DFT results

We ran DFT-PBEsol on NbZrN₂ in P3m1, No. 156 and found that its unit cell volume is 55.59 Å³, its number of formula units Z is 1 and its volume per atom is 13.90 Å³.
We ran DFT-PBEsol on FeCo3Ga4 in P4/mmm and found that its unit cell volume is 91.77 Å³ and its number of formula units Z is 1.
When NbV₄Si₃ in I4/mcm, No. 140 is calculated with rev-vdW-DF2, the cell volume is 438.2 Å³ and the number of formula units Z is 4.
We ran HISS on Sc8AsP3Se4 in R-3m and found that its cell volume (hexagonal axes) is 940.1 Å³ and its number of formula units Z is 3.
We ran DFT-PBEsol on LiAlGe in F-43m and found that its cell volume V is 211.3 Å³ and its number of formula units Z is 4.
We ran r2SCAN+D3(BJ) on trigonal Te and found that its unit-cell volume (3 atoms) is 102.5 Å³.
When C₂₂H₂₂N₄ in P1̄, No. 2 is calculated with r2SCAN+rVV10, the cell volume is 416.6 Å³ and the number of formula units Z is 1.
When WMo2S6 in P-6m2 is calculated with DFT (LDA), the unit-cell volume is 157.0 Å³ and the number of formula units Z is 1.
We ran DFT-r2SCAN on Cu₂ZrSe₂S in C2/m, No. 12 and found that its cell volume V (Z = 4) is 493.0 Å³.
When K₂Hf₂Br₅Cl in Amm2, No. 38 is calculated with DFT-r2SCAN, the conventional cell volume (20 atoms) is 592.4 Å³.
We ran DFT (LDA) on IrPd3 in Pm-3m and found that its conventional cell volume is 56.30 Å³ and its number of formula units Z is 1.
We ran DFT-PBEsol on LiGaC₄N₄ in P4̄3m, No. 215 and found that its cell volume (Z = 1) is 207.6 Å³ and its volume per atom is 20.76 Å³.
We ran GFN1-xTB (tight binding) on TiC in R3m, No. 160 (remark: doubtful: it relaxed to a cell whose proportions differ from the given one's by over 8%) and found that its unit cell volume (hexagonal axes, 24 atoms) is 301.8 Å³.
We ran PBE+U on rutile GeO₂ in P4₂/mnm, No. 136 and found that its cell volume V (Z = 2) is 58.45 Å³.
We ran r2SCAN+rVV10 on TlSbSe₂ in P6₃mc, No. 186 and found that its volume of the unit cell (Z = 2) is 227.4 Å³ and its volume per atom is 28.42 Å³.
We ran DFT-PBEsol on ZnSn₄Se₅ in R3̄m, No. 166 and found that its volume of the conventional unit cell (hexagonal axes) is 739.9 Å³ and its number of atoms in the cell is 30.
When SrH4O2Br2 in C2/m is calculated with MACE-MPA-0 (machine-learned potential) (remark: doubtful: it relaxed to a cell whose proportions differ from the given one's by over 8%), the cell volume is 379.8 Å³, the number of atoms in the cell is 18 and the volume per atom is 21.10 Å³.
When Hf₂GaSi in Pmn2₁, No. 31 is calculated with PET-OMat-S (machine-learned potential), the unit cell volume is 143.7 Å³ and the number of atoms in the cell is 8.
We ran DFT-PBE on sudburyite (PdSb) in P6₃/mmc, No. 194 and found that its unit cell volume (Z = 2) is 84.78 Å³.
When Cs3Mo3Se4 in P63/m is calculated with DFT-r2SCAN, the unit cell volume is 763.0 Å³ and the number of formula units Z is 2.
We ran DFT-r2SCAN on U₄W₂Co₉B₄ in P6/mmm, No. 191 and found that its volume of the unit cell (19 atoms) is 232.9 Å³.
When SrRu₂O₄ in I4₁, No. 80 is calculated with DFT-r2SCAN, the unit cell volume is 374.1 Å³ and the number of formula units Z is 4.
We ran DFT-r2SCAN on MoGeSi in P6̄2m, No. 189 and found that its unit cell volume is 136.2 Å³ and its number of formula units Z is 3.
When Cr₂TiO₅ in P1̄, No. 2 is calculated with r2SCAN+U, the unit cell volume is 163.4 Å³ and the number of formula units Z is 2.
We ran r2SCAN+SOC on LaY₂Au₂Zn in I4mm, No. 107 and found that its cell volume V (24 atoms) is 577.9 Å³ and its volume per atom is 24.08 Å³.
We ran DFT-r2SCAN on LaBi₂O₄Br in P4/mmm, No. 123 and found that its volume of the conventional unit cell is 148.5 Å³, its number of atoms in the cell is 8 and its volume per atom is 18.56 Å³.
We ran DFT-PBEsol on BiPt₃Se₅ in P31c, No. 159 and found that its unit cell volume (Z = 2) is 377.1 Å³.
We ran CHGNet 0.3.0+D3(BJ) (machine-learned potential) on CH₄N₂O in Pnma, No. 62 and found that its unit cell volume is 254.1 Å³ and its number of atoms in the cell is 32.
When Sr₂HfTiO₆ in P4/mmm, No. 123 is calculated with RPBE, the cell volume (10 atoms) is 135.1 Å³.
We ran DFT-PBE on Be₃La₂P₄ in P6̄m2, No. 187 and found that its cell volume is 200.8 Å³ and its number of formula units Z is 1.
We ran DFT-PBE on Ti₃CN₂ in P2₁/m, No. 11 and found that its unit cell volume (12 atoms) is 117.4 Å³.
When perovskite NaOsO₃ is calculated with DFT-r2SCAN, the unit cell volume is 216.0 Å³ and the number of atoms in the cell is 20.